Calculated properties

- Eu2OsH6 (space group Fm-3m, no. 225): r2SCAN meta-GGA mean Bader charge (Eu) 1.45 e, mean Bader charge (Os) 0.00 e, mean Bader charge (H) -0.48 e
- Nb2SeS3 (space group R-3m, no. 166): r2SCAN+rVV10 mean Bader charge (Nb) 1.77 e, mean Bader charge (Se) -0.73 e, mean Bader charge (S) -0.93 e
- KNaWBr6 (space group P-31c, no. 163): r2SCAN+U+rVV10 mean Bader charge (K) 0.85 e, mean Bader charge (Na) 0.87 e, mean Bader charge (W) 1.88 e, mean Bader charge (Br) -0.60 e
- PbInSnBr5 (space group C2/c, no. 15): r2SCAN+rVV10 mean Bader charge (Pb) 1.20 e, mean Bader charge (In) 0.75 e, mean Bader charge (Sn) 1.16 e, mean Bader charge (Br) -0.62 e
- Mg3Ga12Al (space group P4/mmm, no. 123): r2SCAN meta-GGA mean Bader charge (Mg) 1.58 e, mean Bader charge (Ga) -0.45 e, mean Bader charge (Al) 0.68 e
- K2Zn2CrSe4 (space group C2/m, no. 12): r2SCAN+rVV10 mean Bader charge (K) 0.81 e, mean Bader charge (Zn) 0.79 e, mean Bader charge (Cr) 1.08 e, mean Bader charge (Se) -1.07 e
- Ni5Al (space group P-62m, no. 189): r2SCAN meta-GGA mean Bader charge (Ni) -0.41 e, mean Bader charge (Al) 2.03 e
- Sc3NbRh4 (space group P4/mmm, no. 123): r2SCAN meta-GGA mean Bader charge (Sc) 1.56 e, mean Bader charge (Nb) 1.15 e, mean Bader charge (Rh) -1.46 e
- nine-layer rhombohedral BaRuO3: r2SCAN meta-GGA mean Bader charge (Ba) 1.63 e, mean Bader charge (Ru) 1.72 e, mean Bader charge (O) -1.12 e
- Rb4SnS4 (space group P-43n): r2SCAN+rVV10 mean Bader charge (Rb) 0.81 e, mean Bader charge (Sn) 1.54 e, mean Bader charge (S) -1.20 e
- Sc2ZnAl9 (space group P4/mmm, no. 123): r2SCAN meta-GGA mean Bader charge (Sc) 1.27 e, mean Bader charge (Zn) -0.49 e, mean Bader charge (Al) -0.23 e
- Nb4NiRh4 (space group I4/mmm, no. 139): r2SCAN meta-GGA mean Bader charge (Nb) 0.93 e, mean Bader charge (Ni) -0.24 e, mean Bader charge (Rh) -0.87 e
- NpMn2 (space group Fd-3m, no. 227): r2SCAN meta-GGA mean Bader charge (Np) 0.50 e, mean Bader charge (Mn) -0.25 e
- C8H12Cl2N4Zn (space group P-1, no. 2): r2SCAN+rVV10 mean Bader charge (Zn) 1.22 e, mean Bader charge (C) 0.45 e, mean Bader charge (N) -1.26 e, mean Bader charge (H) 0.14 e, mean Bader charge (Cl) -0.71 e
- Li3BaSr2BiSb2 (space group Amm2): r2SCAN+rVV10 mean Bader charge (Li) 0.87 e, mean Bader charge (Ba) 1.22 e, mean Bader charge (Sr) 1.37 e, mean Bader charge (Bi) -2.28 e, mean Bader charge (Sb) -2.14 e
- C14H18F6N2O2 (space group P-1, no. 2): r2SCAN+rVV10 mean Bader charge (C) 0.60 e, mean Bader charge (H) 0.03 e, mean Bader charge (O) -1.21 e, mean Bader charge (N) -1.28 e, mean Bader charge (F) -0.68 e
- Ti3InH (space group Pm-3m, no. 221): r2SCAN meta-GGA mean Bader charge (Ti) 0.81 e, mean Bader charge (In) -1.57 e, mean Bader charge (H) -0.88 e
- Ni3O4 (space group C2/m, no. 12): r2SCAN+U mean Bader charge (Ni) 1.41 e, mean Bader charge (O) -1.06 e
- RbKTe2 (space group P-62m, no. 189): r2SCAN+rVV10 mean Bader charge (Rb) 0.77 e, mean Bader charge (K) 0.81 e, mean Bader charge (Te) -0.79 e
- Ti3Pd4Zn2 (space group C2/m, no. 12): r2SCAN meta-GGA mean Bader charge (Ti) 1.29 e, mean Bader charge (Pd) -0.95 e, mean Bader charge (Zn) -0.03 e
- SrCaGa (space group Pnma, no. 62): r2SCAN meta-GGA mean Bader charge (Sr) 1.09 e, mean Bader charge (Ca) 1.10 e, mean Bader charge (Ga) -2.18 e
- LaCu5Si3 (space group Cmcm, no. 63): r2SCAN meta-GGA mean Bader charge (La) 1.54 e, mean Bader charge (Cu) -0.18 e, mean Bader charge (Si) -0.21 e
- Rb2NpO2F4 (space group C2/m): r2SCAN+U mean Bader charge (Rb) 0.92 e, mean Bader charge (Np) 2.99 e, mean Bader charge (O) -0.92 e, mean Bader charge (F) -0.75 e
- YBi2O4Se (space group P4/mmm, no. 123): r2SCAN meta-GGA mean Bader charge (Y) 2.28 e, mean Bader charge (Bi) 1.83 e, mean Bader charge (O) -1.31 e, mean Bader charge (Se) -0.72 e
- K2Li2ZrSe4 (space group C2/m): r2SCAN meta-GGA mean Bader charge (K) 0.81 e, mean Bader charge (Li) 0.87 e, mean Bader charge (Zr) 2.09 e, mean Bader charge (Se) -1.36 e
- CaPtGa (space group P6_3/mmc, no. 194): r2SCAN meta-GGA mean Bader charge (Ca) 1.42 e, mean Bader charge (Pt) -1.57 e, mean Bader charge (Ga) 0.15 e
- TmAgSe2 (space group P2_12_12_1, no. 19): r2SCAN meta-GGA mean Bader charge (Ag) 0.34 e, mean Bader charge (Tm) 1.92 e, mean Bader charge (Se) -1.13 e
- NaTlTiO3 (space group C2/c, no. 15): r2SCAN meta-GGA mean Bader charge (Na) 0.87 e, mean Bader charge (Tl) 0.72 e, mean Bader charge (Ti) 2.23 e, mean Bader charge (O) -1.27 e
- La2MgGe6 (space group C2/m, no. 12): r2SCAN meta-GGA mean Bader charge (La) 1.48 e, mean Bader charge (Mg) 1.57 e, mean Bader charge (Ge) -0.76 e
- BaRh2Zn2 (space group I4/mmm, no. 139): r2SCAN meta-GGA mean Bader charge (Ba) 1.25 e, mean Bader charge (Rh) -0.70 e, mean Bader charge (Zn) 0.07 e
- C12H13ClO4 (space group P-1, no. 2): r2SCAN+rVV10 mean Bader charge (C) 0.34 e, mean Bader charge (H) 0.07 e, mean Bader charge (O) -1.17 e, mean Bader charge (Cl) -0.28 e
- AgRhF5 (space group C2/c): r2SCAN meta-GGA mean Bader charge (Ag) 1.04 e, mean Bader charge (Rh) 1.92 e, mean Bader charge (F) -0.59 e